Crystal & Space group & Theory & Density of states at the Fermi energy [per eV per atom] \\
\hline
Mg6AuSn & P4/mmm & r2SCAN & 0.32 \\
YIr$_6$Ge$_4$ & P$\bar{6}$m2, #187 & r2SCAN & 0.32 \\
SrCu$_6$As$_4$ & I4/mmm, #139 & r2SCAN & 0.32 \\
Na$_4$Np$_3$TiS$_8$ & R$\bar{3}$m, #166 & r2SCAN & 0.054 \\
orthorhombic Pt$_3$Si & - & r2SCAN & 0.23 \\
FeRh4Zn2Ge & P4/mmm & r2SCAN & 0.17 \\
HfCo2SiC & Cmcm & r2SCAN & 0.32 \\
Ca$_6$AuIn$_5$ & Cmmm, #65 & r2SCAN & 0.48 \\
Sr$_3$Rh$_4$Sb$_4$ & I$\bar{4}$3m, #217 & r2SCAN & 0.46 \\
Sc3MgC & Pmmm & r2SCAN & 0.45 \\
La$_3$Pd$_4$Zn$_4$ & C2/m, #12 & r2SCAN & 0.60 \\
Ba$_6$Os$_2$ON$_6$ & R$\bar{3}$, #148 & r2SCAN & 0.26 \\